crystal  symmetry  system  method  remark  result
Y2ZrN3  C2/m  -  DFT (LDA)  -  mean density of states in a window of roughly ±0.4 eV centred on EF 0.193 states/eV per atom
CsCl-type RhIn  Pm-3m  -  DFT-r2SCAN  -  reflectance at 450 nm 43 %; reflectance at 550 nm 48 %; reflectance at 633 nm 52 %; reflectance at 650 nm 51 %
M'-LuTaO4  P2/c  vacant oxygen site, Wyckoff position 4g (0.27, 0.43, -0.0)  r²SCAN with HSE06 band edges  further charges may be stable  FWHM at 300 K of the luminescence from hole capture by a centre of charge 0 0.61 eV
Ni3InN  Pm-3m  -  DFT-r2SCAN  -  superconducting Tc for a Coulomb pseudopotential of 0.10 0.00 K; superconducting Tc for a Coulomb pseudopotential of 0.16 0.00 K
Hf4VIn3  P4/mmm  -  DFT-r2SCAN  -  volume per atom 21 Å3/atom
NbVNi  Amm2  -  BEEF-vdW  -  mean density of states in a window of roughly ±0.4 eV centred on EF 1.167 states/eV per atom
FeNbN  P4/nmm  -  DFT-r2SCAN  -  principal component of the electric field gradient at the iron site 0.49 ×10²¹ V/m²; asymmetry parameter of the electric field gradient at Fe 0.00; principal component of the electric field gradient at the niobium site 6.46 ×10²¹ V/m²; asymmetry parameter of the electric field gradient at Nb 0.00; magnitude of the Nb quadrupole coupling constant 50.0 MHz; position of the highest-frequency peak in the niobium NQR spectrum 8.33 MHz
YbAu4  C2/m  In substituting for Au, 1 in 24  r²SCAN+D4  doubtful: the average over energy may be far from the value at the Fermi level itself, and can even change the other way  mean density of states in a window of roughly ±0.4 eV centred on EF 3.010 states/eV per atom
perovskite LaNiO3  R-3c  -  r²SCAN+U  -  net magnetization 0.2 Bohr magnetons per atom
C10H9N3O2S  P-1  -  r²SCAN+rVV10  -  hull distance 267 meV/atom; E_coh per atom 4.97 eV/atom; mass density 1.59 g/cm3
Li2MnGe3O8  R-3m  -  r²SCAN+U  -  ΔHf -2.0 eV/atom
BiFe2PaO8  I-4m2  -  r²SCAN+U  -  principal component of the electric field gradient at the bismuth site 30.7 ×10²¹ V/m²; asymmetry parameter of the electric field gradient at Bi 0.00; magnitude of the Bi quadrupole coupling constant 313 MHz; position of the highest-frequency peak in the bismuth NQR spectrum 52.2 MHz
NZP-type SrTi4(PO4)6  -  -  DFT-r2SCAN  -  frequency of the strongest IR mode 970 cm-1; integrated molar absorption coefficient of the strongest IR band 10332 km/mol; total IR intensity 55022 km/mol; ωLO,max 1236 cm-1
HfSiO4  I41/amd  Al on Si's site next to P on Si's site  DFT-HSE06  Al_Si–P_Si(-2) has rearranged away from the named sites  complex binding energy for (Al_Si–P_Si)⁻² formed from Al_Si⁻¹ + P_Si⁻¹ (> 0 is attractive) -0.17 eV
RbTmTe4  P4/nbm  -  DFT-HSE06  4f levels left out  calculated lowest direct bandgap 1.56 eV; calculated band gap including spin-orbit coupling 0.56 eV; calculated smallest same-k valence-to-conduction gap with SOC 1.49 eV
Cr3Fe  P63/mmc  -  PET-OMat-S (machine-learned potential)  -  ΔHf 0.3 eV/atom
Sc4InBiO  Cmcm  -  DFT-r2SCAN  -  absolute value of the spin moment μS at the Sc site (SOC included) 0.22 Bohr magnetons; total spin magnetic moment with spin-orbit coupling 1.69 μB per formula unit
ordered GaSn0.25Ge0.75Se  Cm  -  HISS  -  calculated energy gap 0.3 eV
Ba2InSbSe5  Cmc21  Sn on Sb's site, in the growth that favours it most  r²SCAN+rVV10 with HSE06 band edges  further charges may be stable; By its imaginary polar vibration the perfect crystal would distort at 0 K, and these numbers are for the undistorted form  energy of defect formation with the Fermi level at the gap centre 0.14 eV
(110) Rh2GeSb surface  Pmc21  top layer GeSb, then Rh  DFT-r2SCAN  -  workfunction 4.8 eV
Ba2La2Mg2TiWO12  P-3m1  -  DFT-r2SCAN  -  Ba 5p PDOS per atom integrated over occupied states 5.9; Ba 5p-band center vs. VBM (occupied states) -10.62 eV; La 5d PDOS per atom integrated over occupied states 1.1; La 5d-band center vs. VBM (occupied states) -2.49 eV; La 4f PDOS per atom integrated over occupied states 0.2; La 4f-band center vs. VBM (occupied states) -1.51 eV
Fe6B5C  Amm2  -  DFT-r2SCAN  -  mass density 6.86 g/cm3; E_coh per atom 5.64 eV/atom; D(EF) 0.49 per eV per atom
Ag5Zn2Ga2  P-1  -  DFT-r2SCAN  -  C11 129 GPa; C12 69.9 GPa; C13 83.5 GPa; C22 144 GPa; C23 83.0 GPa; C33 91.9 GPa
Ba5Bi2O2  P4/mmm  -  r²SCAN+rVV10  -  K0 40 GPa